DFT results

At the r2SCAN meta-GGA level, ZrRhGe in Pnma shows a center of gravity of the occupied Rh d-projected DOS of -2.95 eV.